Simulation summary

hybrid DFT (HSE06) predicts that AcCoOsO6 (P312) has a calculated minimum direct band gap of 1.22 eV.

hybrid DFT (HSE06) gives AlGaCu2Se2S2 (C2) a calculated minimum direct band gap of 2.18 eV and a calculated band gap including spin-orbit coupling of 2.17 eV.

r²SCAN+U+rVV10 gives VFeCl6 (C2/c) a calculated minimum direct band gap of 1.38 eV.

hybrid DFT (HSE06) predicts that Na2HgOBr2 (Cmcm) has a calculated minimum direct band gap of 4.12 eV, a calculated band gap including spin-orbit coupling of 3.89 eV and a calculated lowest direct energy gap with spin–orbit effects of 4.05 eV.

r²SCAN+rVV10 gives Rb5Cl2F3 (C2/m) a calculated minimum direct band gap of 5.67 eV.

hybrid DFT (HSE06) predicts that VBeNaS3 (Cmcm) has a calculated minimum direct band gap of 1.81 eV.

r²SCAN+rVV10 predicts that C10H10Cl2O3 (P2_1) has a calculated minimum direct band gap of 4.16 eV.

HSE06+D3 gives GaCsS2-mC16 a calculated minimum direct band gap of 4.53 eV, a calculated band gap including spin-orbit coupling of 4.51 eV, a density of 3.78 g/cm3 and an energy relative to competing phases of 37 meV/atom.

hybrid DFT (HSE06) gives UMg2K3Se6 (C2/m) a calculated minimum direct band gap of 2.28 eV.

hybrid DFT (HSE06) predicts that MnGeO4 (Cmmm) has a calculated minimum direct band gap of 2.19 eV.

hybrid DFT (HSE06) gives InTeI (P2_1/c) a calculated minimum direct band gap of 2.41 eV, a calculated band gap including spin-orbit coupling of 2.10 eV and a calculated lowest direct energy gap with spin–orbit effects of 2.10 eV.

hybrid DFT (HSE06) predicts that Ca6PoSe5 (C2/m) has a calculated minimum direct band gap of 3.15 eV, a calculated band gap including spin-orbit coupling of 2.21 eV and a calculated lowest direct energy gap with spin–orbit effects of 2.71 eV.

hybrid DFT (HSE06) gives BiLa3O7 (Cmcm) a calculated minimum direct band gap of 2.99 eV and a calculated band gap including spin-orbit coupling of 2.76 eV.

DFT (r2SCAN) predicts that SrNdAl3O7 (Cmm2) (remark: 4f levels left out) has a calculated minimum direct band gap of 5.21 eV.

hybrid DFT (HSE06) gives CdNa4OF4 (P4_2/m) a calculated minimum direct band gap of 4.07 eV and a calculated band gap including spin-orbit coupling of 3.41 eV.

hybrid DFT (HSE06) gives SnCa3Se2S2 (P4/mmm) a calculated minimum direct band gap of 0.20 eV.